Simulation summary

## uranium trisilicide (Pm-3m)
LAK results
unit cell volume (4 atoms): 66.32 Å³

## chalcopyrite AgInSe2 (I-42d)
PW91 results
unit-cell volume: 462.8 Å³
number of formula units Z: 4

## Fe4PdPt (P2/m)
GGA-PBEsol results
unit-cell volume (Z = 1): 76.35 Å³
volume per atom: 12.73 Å³

## K2S4Se (P-4)
HSE06+D3 results
conventional cell volume (Z = 2): 484.4 Å³